First-principles data

Si2CSn (Ama2) by DFT (PBEsol) → mean density of states in a window of roughly ±0.2 eV centred on E$_{F}$ 0.300 states/eV per atom
LaAu$_{2}$Zn$_{2}$ (I4/mmm), uniaxially strained by +0.5% along [001] by r2SCAN+SOC → mean density of states in a window of roughly ±0.2 eV centred on E$_{F}$ 0.568 states/eV per atom